Computed values

r2SCAN predicts that BaSO4 in Pnma has a unit cell volume (24 atoms) of 348.5 Å³.
vdW-DF-C09 gives PbSn4Se5 in I4/mmm a volume of the conventional unit cell (20 atoms) of 552.7 Å³.
RPBE gives InAl2P3 (indium aluminum phosphide) in P3m1 a unit cell volume of 138.7 Å³ and a number of formula units Z of 1.
r2SCAN predicts that LaRhGa4Ge2 (lanthanum rhodium gallium germanide) in P4/mmm has a unit cell volume of 151.9 Å³, a number of atoms in the cell of 8 and a volume per atom of 18.99 Å³.